compound & space group & theory & result \\
\hline
LaPd2Ge2 & I4/mmm & DFT-r2SCAN & average phonon frequency of the La atoms 99 cm^-1; average phonon frequency of the Pd atoms 102 cm^-1; average phonon frequency of the Ge atoms 160 cm^-1 \\
RbLaSnS4 & P21/m & r2SCAN+rVV10 & ⟨V_Bader⟩(Rb) 28.7 Å^3; ⟨V_Bader⟩(La) 21.5 Å^3; ⟨V_Bader⟩(Sn) 17.3 Å^3; ⟨V_Bader⟩(S) 33.7 Å^3 \\
CeThPt6 & P4/mmm, #123 & DFT-r2SCAN & atomic volume 18.4 A^3/atom \\
Ca(OH)2 & P-3m1, #164 & DFT-HSE06 & theoretical Eg^dir 6.03 eV \\